Within r²SCAN + SOC, negative charge carriers (e⁻) in Al5C3N (space group P6_3mc, #186) (remark: The undoped crystal's own electrons and holes change the coefficient by 10 μV/K or more up to 10¹⁸ per cm³ at 900 K, and the second set's often at heavier doping and lower temperature too. Those values hang on the gap, and on giving electrons and holes the same relaxation time. r2SCAN usually makes a gap too narrow. HSE06 gives these bands a gap of 1.62 eV) is found to have a Seebeck coefficient at 900 K (doping 1e+18 per cm³) of -616 μV/K, a Seebeck coefficient at 900 K (doping 1e+19 per cm³) of -433 μV/K, a Seebeck coefficient at 900 K (doping 1e+20 per cm³) of -241 μV/K and a Seebeck coefficient at 900 K (doping 1e+21 per cm³) of -74 μV/K.
Within r²SCAN + SOC, holes in tantalum diarsenide (space group C2/m, #12) (remark: The undoped crystal's own electrons and holes change the coefficient by 10 μV/K or more up to 10²⁰ per cm³ at 300 K, up to 10²⁰ at 600 K and up to 10²¹ at 900 K, and the second set's often at heavier doping and lower temperature too. Those values, of which some even have their sign reversed, hang on the overlap, and on giving electrons and holes the same relaxation time. r2SCAN can close a real gap. HSE06 gives these bands no gap) is found to have a Seebeck coefficient at 900 K (doping 1e+18 per cm³) of -25 μV/K, a Seebeck coefficient at 900 K (doping 1e+19 per cm³) of -23 μV/K, a Seebeck coefficient at 900 K (doping 1e+20 per cm³) of -7 μV/K and a Seebeck coefficient at 900 K (doping 1e+21 per cm³) of 68 μV/K.
Negative charge carriers (e⁻) in ZnH2Se2O8 (space group P2_1/c, #14) was studied in HSE06 + SOC, where its Seebeck coefficient at 900 K (doping 1e+18 per cm³) equals -554 μV/K, its Seebeck coefficient at 900 K (doping 1e+19 per cm³) equals -357 μV/K and its Seebeck coefficient at 900 K (doping 1e+20 per cm³) equals -172 μV/K.
Within HSE06 + SOC, negative charge carriers (e⁻) in PdYAs (space group Pnma, #62) is found to have a Seebeck coefficient at 900 K (doping 1e+18 per cm³) of -13 μV/K, a Seebeck coefficient at 900 K (doping 1e+19 per cm³) of -23 μV/K, a Seebeck coefficient at 900 K (doping 1e+20 per cm³) of -106 μV/K and a Seebeck coefficient at 900 K (doping 1e+21 per cm³) of -102 μV/K.